Task: estimate the r²SCAN result for Sc₆NiIn₂ (No. 189).
Answer: absorption of a small sphere in water (400 to 700 nm) 19 μm²/μm³ and absorption of a small sphere in water (700 to 1350 nm) 6.3 μm²/μm³

Task: estimate the HSE06 result for Sn at the Ga position in LiGaSi₂O₆ (No. 15) (remark: The perfect crystal gains by a distortion that a defect or a carrier set off in another calculation, so it is probably unstable at 0 K, and these numbers are for the undistorted form).
Answer: transition level above valence band (+1/-1) 5.02 eV and transition level below conduction band (+1/-1) 1.50 eV

Task: estimate the r2SCAN+rVV10 result for B2 TiRe(111) on a tetragonal silver orthosilicate (101) substrate (remark: this method failed a lab check: work of separation).
Answer: work of separation 3.89 J/m²

Task: estimate the r²SCAN result for Hf2CoPt9 (P4/mmm).
Answer: states at the Fermi level 0.54 per eV per atom

Task: estimate the r²SCAN result for F at the C position adjacent to vanadium at the Si position in 4H-silicon carbide (No. 186).
Answer: binding energy (positive if they attract) (F_C(+3) + V_Si(0) → F_C–V_Si(+3)) 0.73 eV, binding energy (positive if they attract) (F_C(+1) + V_Si(+1) → F_C–V_Si(+2)) 1.02 eV, binding energy (positive if they attract) (F_C(+1) + V_Si(-1) → F_C–V_Si(0)) 1.54 eV and binding energy (positive if they attract) (F_C(0) + V_Si(-1) → F_C–V_Si(-1)) 1.71 eV

Task: estimate the HSE06 result for Bi₃SbO₇ (No. 2).
Answer: electronic permittivity 5.02, refractive index 2.24, birefringence 0.129, reflectance below the gap 0.146 and electronic polarisability 22.6 Å³ per formula unit

Task: estimate the r2SCAN+U result for ZnNiTi(PO4)3 (R3c).
Answer: net moment 0.06 μB per atom

Task: estimate the r²SCAN result for the (100) surface of Pt7Zn12 (Pbam) (ending in Zn over 3 Zn).
Answer: work function 4.49 eV

Q: What does r²SCAN give for Co₅MnSe₈ (No. 216) (at 300 K)?
A: The median free path (heat carriers) is 94 nm, the median speed (heat carriers) is 2.5 km/s and the median lifetime (heat carriers) is 37 ps.

Task: estimate the r²SCAN result for Ni₃In₄ (No. 12).
Answer: unscreened plasma energy of free electrons 5.48 eV, least unscreened plasma energy over polarisations 4.74 eV, lowest plasmon 12.46 eV, plasmonic quality −ε1/ε2 at 633 nm 0.31, sunlight absorbed by an opaque piece 36 % and daylight through a 10 nm film 30 %

Q: What does r2SCAN+rVV10 give for Na₃ThBr₇ (No. 8)?
A: The mean Bader charge (Na) is 0.88 e, the mean Bader charge (Th) is 2.48 e and the mean Bader charge (Br) is -0.73 e.

Q: What does r²SCAN give for HfFeAl (No. 74)?
A: The elastic constant (C11) is 317 GPa, the elastic constant (C12) is 55.6 GPa, the elastic constant (C13) is 55.4 GPa, the elastic constant (C22) is 257 GPa, the elastic constant (C23) is 94.9 GPa and the elastic constant (C33) is 235 GPa.

Q: What does r²SCAN give for sodium orthothioborate (No. 15)?
A: The shear modulus is 15.7 GPa, the Young's modulus is 38.3 GPa, the Poisson ratio is 0.22, the density is 2.04 g/cm³, the hydrostatic bulk modulus is 22.3 GPa and the universal anisotropy index is 0.42.

Q: What does HSE06 give for AlCrO₃ (No. 148)?
A: The electronic permittivity is 4.05, the refractive index is 2.01, the birefringence is 0.033, the reflectance below the gap is 0.113 and the electronic polarisability is 5.49 Å³ per formula unit.

Q: What does r²SCAN give for CaNi₄As₂ (No. 166)?
A: The field gradient Vzz (Ca) is -0.75 ×10²¹ V/m², the field gradient's asymmetry (Ca) is 0.00, the quadrupole coupling size (Ca) is 0.736 MHz, the highest NQR line (Ca) is 0.158 MHz, the field gradient Vzz (As) is -6.11 ×10²¹ V/m² and the field gradient's asymmetry (As) is 0.00.

Q: What does r²SCAN give for HfV₂WO₁₀ (No. 75)?
A: The lowest optical phonon at the zone centre (negative if imaginary) is -32.86 cm⁻¹.

Q: What does r2SCAN+U give for Bi₂MnSbO₈ (No. 65)?
A: The calculated band gap is 0.00 eV.

Q: What does r²SCAN give for LaNiRu (No. 74)?
A: The volume is 17.6 Å³ per atom.

Task: estimate the HSE06 with spin–orbit coupling result for BaSn₂O₃ (No. 15).
Answer: undoped Seebeck coefficient (best conducting, 900 K) 711 μV/K, undoped Seebeck coefficient (second, 900 K) -730 μV/K and undoped Seebeck coefficient (third, 900 K) -303 μV/K

Task: estimate the PET-OMAD-S (machine-learned potential) result for Pt₂AuCu₅ (No. 139).
Answer: lowest optical phonon at the zone centre (negative if imaginary) 23.87 cm⁻¹

Task: estimate the r2SCAN shifted to the HSE06 gap with spin–orbit coupling result for RaSrBiAt (R3m).
Answer: calculated onset above band gap 0.21 eV, onset of direct absorption at 10 per μm 1.73 eV, direct absorption at 589 nm 15 per μm and efficiency of an ideal solar cell 0.5 μm thick by direct absorption 20.3 %

Q: What does r²SCAN give for BaSr₂In (No. 71)?
A: The plasma frequency is 2.80 eV, the rms Fermi velocity is 3.73 ×10⁵ m/s, the resistivity times mean free path is 26.5 ×10⁻¹⁶ Ω m², the lowest plasma frequency is 2.61 eV, the highest plasma frequency is 3.11 eV and the resistivity times mean free path along best axis is 22.6 ×10⁻¹⁶ Ω m².

Task: estimate the r2SCAN+rVV10 result for RbAuThTe3 (Cmcm).
Answer: hole mass (along a) 0.23 m_e, hole mass (along c) 1.0 m_e and hole mass (along b) 6.3 m_e

Task: estimate the r²SCAN result for CaScTaIr₂ (No. 119).
Answer: mean Bader basin volume (Ca) 14.2 Å³, mean Bader basin volume (Sc) 10.7 Å³, mean Bader basin volume (Ta) 18.0 Å³ and mean Bader basin volume (Ir) 30.9 Å³